MnGeF6 (P-1, #2)
functional: r²SCAN
Hill-averaged shear modulus GH: 25.97 GPa
VRH-averaged elastic modulus E: 57.27 GPa
ω_max(Γ) of the simulation cell: 638.7 cm⁻¹
highest spin moment of any atom: 4.449 μB
polycrystalline Poisson's ratio ν (Hill average): 0.103
longitudinal sound speed in the polycrystalline material: 3.859 km s⁻¹

ordered MgSe0.125Te0.875 (Pmm2, #25)
functional: r²SCAN
Hill-averaged shear modulus GH: 14.08 GPa
VRH-averaged elastic modulus E: 37.67 GPa
polycrystalline Poisson's ratio ν (Hill average): 0.338
longitudinal sound speed in the polycrystalline material: 3.941 km s⁻¹
polycrystalline shear wave velocity: 1.952 km s⁻¹
Debye temperature from elastic constants: 203.9 K

Zr2NiSb (Amm2, #38)
functional: MACE-MPA-0 (machine-learned potential)
Hill-averaged shear modulus GH: 55.97 GPa
VRH-averaged elastic modulus E: 146.0 GPa
polycrystalline Poisson's ratio ν (Hill average): 0.304
longitudinal sound speed in the polycrystalline material: 5.106 km s⁻¹
polycrystalline shear wave velocity: 2.710 km s⁻¹
Debye temperature from elastic constants: 333.5 K

V2W2BC3 (Cm, #8)
functional: PET-OMAD-S (machine-learned potential)
Hill-averaged shear modulus GH: 126.0 GPa
VRH-averaged elastic modulus E: 334.3 GPa
ω_max(Γ) of the simulation cell: 663.3 cm⁻¹
polycrystalline Poisson's ratio ν (Hill average): 0.327
longitudinal sound speed in the polycrystalline material: 6.528 km s⁻¹
polycrystalline shear wave velocity: 3.309 km s⁻¹